{"formula": "CsLiTlBr₃", "sg": "P2₁/m, monoclinic", "xc": "r²SCAN+rVV10", "convex hull distance ΔE_hull [meV atom⁻¹]": 48, "cohesive energy [eV/atom]": 3.07, "D_calc [g/cm3]": 4.21, "formation energy per atom including spin-orbit coupling [eV/atom]": -1.506}
{"formula": "Ba₂GeSi₃O₁₀", "sg": "P2₁, monoclinic", "xc": "r²SCAN", "convex hull distance ΔE_hull [meV atom⁻¹]": 17, "cohesive energy [eV/atom]": 6.08, "D_calc [g/cm3]": 3.97}
{"formula": "CsBrCl", "sg": "I4/mmm", "xc": "r²SCAN+rVV10", "convex hull distance ΔE_hull [meV atom⁻¹]": 25, "cohesive energy [eV/atom]": 2.76, "D_calc [g/cm3]": 3.46}
{"formula": "Sr₅Sb₂OS", "sg": "P4/mmm, tetragonal", "xc": "r²SCAN+rVV10", "convex hull distance ΔE_hull [meV atom⁻¹]": 70, "cohesive energy [eV/atom]": 4.28, "D_calc [g/cm3]": 4.44, "formation energy per atom including spin-orbit coupling [eV/atom]": -1.918}
{"formula": "Sr₃CaRe₂N₆", "sg": "P3̄m1, trigonal", "xc": "r²SCAN", "convex hull distance ΔE_hull [meV atom⁻¹]": 0.0, "cohesive energy [eV/atom]": 5.21, "D_calc [g/cm3]": 5.55, "formation energy per atom including spin-orbit coupling [eV/atom]": -0.928}
{"formula": "Ba₃Bi₂S₇", "sg": "C2/m, monoclinic", "xc": "r²SCAN+rVV10", "convex hull distance ΔE_hull [meV atom⁻¹]": 0.0, "cohesive energy [eV/atom]": 4.24, "D_calc [g/cm3]": 5.05, "formation energy per atom including spin-orbit coupling [eV/atom]": -1.423}
{"formula": "PmTb₃N₄", "sg": "P2/c, monoclinic", "xc": "r²SCAN", "remark": "4f levels left out", "convex hull distance ΔE_hull [meV atom⁻¹]": 10, "D_calc [g/cm3]": 9.16}
{"formula": "Cs₂NpI₂Br₄", "sg": "I4/mmm, tetragonal", "xc": "r²SCAN+rVV10", "convex hull distance ΔE_hull [meV atom⁻¹]": 6, "cohesive energy [eV/atom]": 3.49, "D_calc [g/cm3]": 4.97}
{"formula": "rubidium hexafluorozirconate", "sg": "Cmcm, orthorhombic", "xc": "r²SCAN", "convex hull distance ΔE_hull [meV atom⁻¹]": 0.0, "cohesive energy [eV/atom]": 5.06, "D_calc [g/cm3]": 4.39}
{"formula": "Rb₃La₂PrTe₆", "sg": "C2/m, monoclinic", "xc": "r²SCAN+rVV10", "remark": "4f levels left out", "convex hull distance ΔE_hull [meV atom⁻¹]": 0.0, "D_calc [g/cm3]": 4.97}
{"formula": "tetragonal perovskite Bi₂ZnVO₆", "xc": "r²SCAN+U", "convex hull distance ΔE_hull [meV atom⁻¹]": 39, "D_calc [g/cm3]": 7.83, "formation energy per atom including spin-orbit coupling [eV/atom]": -1.684}
{"formula": "RbU(BO₃)₂", "sg": "R3̄, rhombohedral", "xc": "r²SCAN+U", "convex hull distance ΔE_hull [meV atom⁻¹]": 12, "D_calc [g/cm3]": 4.93}
{"formula": "Li4PmTb3Te8", "sg": "R-3m", "xc": "r²SCAN+rVV10", "remark": "4f levels left out", "convex hull distance ΔE_hull [meV atom⁻¹]": 0.0, "D_calc [g/cm3]": 6.01, "formation energy per atom including spin-orbit coupling [eV/atom]": -1.515}
{"formula": "FrEuSiS4", "sg": "P212121", "xc": "r²SCAN+rVV10", "convex hull distance ΔE_hull [meV atom⁻¹]": 0.0, "D_calc [g/cm3]": 4.50, "formation energy per atom including spin-orbit coupling [eV/atom]": -1.520}
{"formula": "K₂Zn(SeO₃)₂", "sg": "R3̄m, rhombohedral", "xc": "r²SCAN", "convex hull distance ΔE_hull [meV atom⁻¹]": 0.0, "cohesive energy [eV/atom]": 3.74, "D_calc [g/cm3]": 4.04}
{"formula": "MgMn2I6", "sg": "C2/m", "xc": "r²SCAN+U+rVV10", "convex hull distance ΔE_hull [meV atom⁻¹]": 0.0, "D_calc [g/cm3]": 4.84, "formation energy per atom including spin-orbit coupling [eV/atom]": -0.954}
{"formula": "NiMnP₂O₇", "sg": "C2, monoclinic", "xc": "r²SCAN+U", "convex hull distance ΔE_hull [meV atom⁻¹]": 0.0, "D_calc [g/cm3]": 3.97}
{"formula": "ZnCoFe4O8", "sg": "F-43m", "xc": "r²SCAN+U", "convex hull distance ΔE_hull [meV atom⁻¹]": 6, "D_calc [g/cm3]": 5.23}
{"formula": "C₁₆H₁₃ClO₂", "sg": "P1, triclinic", "xc": "r²SCAN+rVV10", "convex hull distance ΔE_hull [meV atom⁻¹]": 220, "cohesive energy [eV/atom]": 5.14, "D_calc [g/cm3]": 1.43}
{"formula": "TlAlCl4", "sg": "Pnma", "xc": "r²SCAN+rVV10", "convex hull distance ΔE_hull [meV atom⁻¹]": 0.0, "cohesive energy [eV/atom]": 3.59, "D_calc [g/cm3]": 3.67, "formation energy per atom including spin-orbit coupling [eV/atom]": -1.669}
{"formula": "CsYScI6", "sg": "C2", "xc": "r²SCAN+rVV10", "convex hull distance ΔE_hull [meV atom⁻¹]": 61, "cohesive energy [eV/atom]": 3.52, "D_calc [g/cm3]": 3.98, "formation energy per atom including spin-orbit coupling [eV/atom]": -1.498}
{"formula": "PtSeO₃", "sg": "P2₁/m, monoclinic", "xc": "r²SCAN+rVV10", "convex hull distance ΔE_hull [meV atom⁻¹]": 79, "cohesive energy [eV/atom]": 4.10, "D_calc [g/cm3]": 7.35, "formation energy per atom including spin-orbit coupling [eV/atom]": -0.615}
{"formula": "KNiFeF₆", "sg": "P312, trigonal", "xc": "r²SCAN+U", "convex hull distance ΔE_hull [meV atom⁻¹]": 20, "D_calc [g/cm3]": 3.23}
{"formula": "Mg4P6ON12", "sg": "I-43m", "xc": "r²SCAN", "convex hull distance ΔE_hull [meV atom⁻¹]": 0.0, "cohesive energy [eV/atom]": 4.88, "D_calc [g/cm3]": 2.93}
{"formula": "LaAlF6", "sg": "R-3m", "xc": "r²SCAN", "convex hull distance ΔE_hull [meV atom⁻¹]": 42, "cohesive energy [eV/atom]": 5.75, "D_calc [g/cm3]": 5.04}
{"formula": "Y2CuB4O10", "sg": "P21/c", "xc": "r²SCAN+U", "convex hull distance ΔE_hull [meV atom⁻¹]": 2, "D_calc [g/cm3]": 4.78}
{"formula": "Cu2ZrSe2S", "sg": "C2/m", "xc": "r²SCAN", "convex hull distance ΔE_hull [meV atom⁻¹]": 0.0, "cohesive energy [eV/atom]": 4.52, "D_calc [g/cm3]": 5.50}
{"formula": "arsenolite (arsenious oxide)", "xc": "r²SCAN+rVV10", "convex hull distance ΔE_hull [meV atom⁻¹]": 8, "cohesive energy [eV/atom]": 4.23, "D_calc [g/cm3]": 4.03, "observed": "cohesive energy 4.1007 eV per atom (arsenolite, 0 K), density 3.86 g/cm³ (cubic)"}
{"formula": "Ca3Pm2UAs6", "sg": "C2/m", "xc": "r²SCAN+rVV10", "remark": "4f levels left out", "convex hull distance ΔE_hull [meV atom⁻¹]": 40, "D_calc [g/cm3]": 5.87, "formation energy per atom including spin-orbit coupling [eV/atom]": -1.438}
{"formula": "beta-potassium silyl", "xc": "r²SCAN", "convex hull distance ΔE_hull [meV atom⁻¹]": 40, "cohesive energy [eV/atom]": 2.69, "D_calc [g/cm3]": 1.46}
{"formula": "C₁₂H₃₆Cl₃CrO₆S₆", "sg": "R3̄, rhombohedral", "xc": "r²SCAN+rVV10", "convex hull distance ΔE_hull [meV atom⁻¹]": 128, "cohesive energy [eV/atom]": 3.84, "D_calc [g/cm3]": 1.59}
{"formula": "BaCoTeO₆", "sg": "C2, monoclinic", "xc": "r²SCAN+U", "convex hull distance ΔE_hull [meV atom⁻¹]": 3, "D_calc [g/cm3]": 5.38, "formation energy per atom including spin-orbit coupling [eV/atom]": -1.693}